Calculated properties

Sb44Te40As16 glass | r2SCAN+rVV10 (remark: a learned potential made the glass) | density 5.860 g/cm³ | Young's modulus 23.059 GPa | mean coordination 2.733 | mean bond length 2.820 Å | formation energy 0.054 eV/atom
Al3InS4Se2 [Cm] | r2SCAN meta-GGA | density 3.060 g/cm³ | mean distance to the nearest neighbour 2.312 Å | lattice constant a 12.52 Å | lattice constant b 6.896 Å | lattice constant c 7.131 Å | β of the conventional cell 121.9 °
Mg2RuGa3 [P63/mmc] | r2SCAN meta-GGA | density 6.01 g/cm³ | energy above competing phases 48 meV/atom | cohesive energy 3.33 eV/atom | states at Fermi level 0.49 per eV per atom
Tb3Y2Ru2O12 [C2/m, No. 12] | GGA-PBEsol | density 7.253 g/cm³ | mean distance to the nearest neighbour 2.102 Å | lattice constant a 12.32 Å | lattice constant b 5.579 Å | lattice constant c 7.317 Å | β of the conventional cell 107.3 °
ErNi4P2 [P42/mnm, No. 136] | r2SCAN meta-GGA | density 8.77 g/cm³ | energy above competing phases -1 meV/atom | states at Fermi level 0.69 per eV per atom
HfO2-Y2O3 glass (molar ratio 80.2:19.8) | r2SCAN+rVV10 (remark: a learned potential made the glass) | density 8.119 g/cm³ | Young's modulus 144.346 GPa | mean coordination of the cations 6.463 | mean bond length 2.177 Å | formation energy -3.793 eV/atom
Ruddlesden–Popper Ca3Mn2O7 [Cmc21, No. 36] | r2SCAN meta-GGA | density 4.30 g/cm³ | energy above competing phases 2 meV/atom | cohesive energy 5.45 eV/atom
TiSiAs [P4/nmm] | GGA-PBEsol | density 5.44 g/cm³ | energy above competing phases -22 meV/atom | states at Fermi level 0.37 per eV per atom